Simulation summary

| formula | symmetry | system | theory | solar-to-electric conversion efficiency [%] | open-circuit voltage (VOC) in sunlight [V] | short-circuit photocurrent normalised to incident solar power [mA/W] | fill factor (FF) under sunlight [%] |
|---|---|---|---|---|---|---|---|
| In2GaTe4Br | No. 5 | light: sun, lifetime: 1, gap: HSE06, bands: semilocal | a photovoltaic cell's simulation (drift-diffusion, with HSE06's gap and AMSET on r2SCAN's bands) | 18.0 | 0.95 | 234 | 81 |